Calculated properties

r2SCAN+rVV10 gives a rhombohedral NaLuS2 (10-14)/hexagonal MoSe2 (0001) stack, coincidence cell 2 a separation work of 0.329 J m⁻², a shortest distance across the interface of 3.48 Å and an interfacial dipole energy of -0.0319 eV.
r2SCAN+rVV10 predicts that a monoclinic TaSb2 (20-1)/tetragonal Pt2Si (101) stack, coincidence cell 2 has a separation work of 1.74 J m⁻², a shortest distance across the interface of 2.57 Å and a contact potential difference of -0.0986 eV.
r2SCAN+rVV10 gives P63/mcm Y5Si3(10-10) on I4/mmm MoSi2(101) a separation work of 3.34 J m⁻², a shortest distance across the interface of 2.68 Å and a contact potential difference of -2.12 eV.
r2SCAN+rVV10 gives a cubic RbH (100)/cubic CdSe (110) stack a separation work of 0.494 J m⁻², a shortest distance across the interface of 1.82 Å and an interfacial dipole energy of -2.24 eV.
r2SCAN+rVV10 predicts that a cubic LiGa (111)/GaSe (0001) (P-6m2) stack (remark: this method failed a lab check: work of separation) has a separation work of 0.35 J m⁻².
r2SCAN+rVV10 predicts that a cubic NiAl (110)/hexagonal InGaO3 (11-20) stack (remark: this method failed a lab check: work of separation) has a separation work of 1.82 J m⁻².
r2SCAN+rVV10 gives a cubic NaBr (110)/rhombohedral Sr2NI (10-14) stack, coincidence cell 2 a separation work of 0.474 J m⁻², a shortest distance across the interface of 2.66 Å and an interfacial dipole energy of 0.188 eV.
r2SCAN+rVV10 gives a cubic ThRh3 (110)/cubic PtIn2 (111) stack a separation work of 3.35 J m⁻², a shortest distance across the interface of 2.64 Å and a contact potential difference of 0.0303 eV.
r2SCAN+rVV10 gives a rhombohedral Ba3W2O9 (01-12)/monoclinic Al2Ge2O7 (100) stack a separation work of 0.47 J m⁻², a shortest distance across the interface of 1.79 Å and an interfacial dipole energy of -2.35 eV.
r2SCAN+rVV10 predicts that the interface between Nb (110) and Sr-terminated SrZrO3 (101) (orthorhombic perovskite structure) (remark: this method failed a lab check: a work of adhesion's change between two substrates) has an ideal work of separation (W_sep) of 1.27 J m⁻², a work of adhesion (limited to the metal's work of cohesion) of 1.27 J m⁻² and a contact angle of 119 degrees.
r2SCAN+rVV10 gives a cubic Pt (100)/cubic LuMg (100) stack a separation work of 5.51 J m⁻², a shortest distance across the interface of 2.49 Å and a contact potential difference of 2.60 eV.
r2SCAN+rVV10 gives the interface between Ni (111) and Ta2O5 (100) (B-type pentoxide structure) (remark: this method failed a lab check: a work of adhesion's change between two substrates) an ideal work of separation (W_sep) of 1.32 J m⁻², a work of adhesion (limited to the metal's work of cohesion) of 1.32 J m⁻² and a contact angle of 118 degrees.
r2SCAN+rVV10 predicts that a tetragonal Cu2ZnGeSe4 (001)/tetragonal Ag2ZnSnS4 (001) stack has a separation work of 1.03 J m⁻², a shortest distance across the interface of 2.28 Å and an interfacial dipole energy of 0.25 eV.
r2SCAN+rVV10 gives Fm-3m Al(111) on P63/mmc Hf2S(0001) a separation work of 3.36 J m⁻², a shortest distance across the interface of 2.74 Å and a contact potential difference of -0.378 eV.
r2SCAN+rVV10 predicts that an orthorhombic YF3 (010)/tetragonal GeO2 (110) stack has a separation work of 0.790 J m⁻², a shortest distance across the interface of 1.83 Å and an interfacial dipole energy of -1.08 eV.
r2SCAN+rVV10 predicts that Cmcm SrSn(111) on I4/mmm Ba2HfS4(110) (remark: this method failed a lab check: work of separation) has a separation work of 0.73 J m⁻².